Computed values

According to r2SCAN+U, Ca₄Mn₂Al₂O₁₁ in Fmmm, No. 69 has an energy of formation of -2.91 eV/atom.
According to GGA-PBEsol, BeZnSi₂As₄ in P1, No. 1 (remark: doubtful) has a mean electron mass of 0.35 m_e.
According to r2SCAN+U, Ca₂MnCr₂O₈·2H₂O in P1̄, No. 2 has a mean electron mass of 13.00 m_e.
According to GGA-PBEsol, ZrIrCuIn in F-43m has a density of states within about 0.2 eV of the Fermi level of 0.708 states/eV per atom, a mean Fermi velocity of 3.701 10⁵ m/s, a shear modulus (Hill average) of 41.34 GPa, a Young's modulus (Hill average) of 114.7 GPa, an elastic constant C11 of 192.9 GPa and an elastic constant C12 of 158.5 GPa.
According to r2SCAN with HSE06 band edges, Mo-site Ta in tetragonal barium molybdate (remark: further charges may be stable) has a transition level above valence band (0/-1) of 1.80 eV and a transition level below conduction band (0/-1) of 3.79 eV.
At the a learned potential, on a structure that the potential relaxed and DFT didn't level, B₂₂P₃S₄ in P3̄m1, No. 164 shows a volume by a learned potential, on a structure that it relaxed and DFT didn't of 10.18 Å³ per atom, a formation energy by a learned potential, on a structure that it relaxed and DFT didn't of -0.368 eV per atom and an energy above rivals by a learned potential, on a structure that it relaxed and DFT didn't of 9 meV per atom.
At the r²SCAN level, SrPt₄Ga₂Al in R3̄m, No. 166 shows a mean Bader charge (Sr) of 1.43 e, a mean Bader charge (Pt) of -1.26 e, a mean Bader charge (Ga) of 0.69 e and a mean Bader charge (Al) of 2.24 e.
At the r²SCAN level, Ag2Cu2TiS4 in I-42m shows a volume of 19.8 Å³/atom.
At the r²SCAN level, Cu₂Al₂Se₃S in Pm, No. 6 shows a mean electron mass of 0.66 m_e.
According to r²SCAN, a neutral Mg-site vacancy in MgB₉N in R3̄m, No. 166 (magnesium-rich environment) has a defect formation energy of 3.00 eV.
At the r²SCAN level, PaInPb2 in P4/mmm shows a states at Fermi level with spin-orbit coupling of 0.65 per eV per atom.
At the GGA-PBEsol level, ZnHgV₂O₇ in C2/m, No. 12 (C2 ordering, 67% unlike pairs) shows a volume of 13.2 Å³/atom.